First-principles data

Within r²SCAN+U+rVV10, BeFe2Br8 in P1 is found to have a nearest-neighbour Be–Br distance of 2.20 Å and a nearest-neighbour Fe–Br distance of 2.28 Å. Zr6TiAl5 in Immm was studied in r2SCAN, where its nearest-neighbour Zr–Al distance equals 2.96 Å and its nearest-neighbour Zr–Ti distance equals 2.96 Å. Within r2SCAN, Ag4CuF5 in I4/m is found to have a nearest-neighbour Cu–F distance of 1.86 Å and a nearest-neighbour Ag–F distance of 2.36 Å. Sr2MgNpO6 in P21/c was studied in r²SCAN+U, where its nearest-neighbour Np–O distance equals 2.06 Å, its nearest-neighbour Mg–O distance equals 2.10 Å and its nearest-neighbour Sr–O distance equals 2.53 Å.